Be4ThN4 (space group Cmmm) by r2SCAN -> mass per unit volume 6.22 g/cm^3, cohesive energy 5.79 eV per atom
CH5MnO4P (space group Pnma) by r2SCAN+rVV10 -> electron effective mass parallel to the layers 0.52 mₑ, electron effective mass for density of states calculations 0.53 mₑ, conduction-band effective DOS at room temperature 9.7e+18 cm⁻³, CB1–CB2 separation within the CBM spin channel 0.28 eV, effective mass of a hole (m*h) 20 mₑ, hole mass mh along the layers 16 mₑ
Y3Ir7Zn2 (space group R-3m) by r2SCAN -> yttrium 4d density of states at the Fermi energy per eV per yttrium atom 0.55, iridium 5d density of states at the Fermi energy per eV per iridium atom 0.63, zinc 3d density of states at the Fermi energy per eV per zinc atom 0.024
Al2 Cr1 Mn1 (space group P4mm, No. 99) by r2SCAN -> average imaginary part of the interband relative permittivity (800–2500 nm) 26